Calculated properties

LuScIn2N4 [P2/m] was studied in DFT-PBEsol, where its cell volume (Z = 1) equals 99.07 Å³.
Sc₃BC₃ [P4/mmm, No. 123] was studied in DFT-r2SCAN, where its cell volume equals 86.31 Å³, its number of atoms in the cell equals 7 and its volume per atom equals 12.33 Å³.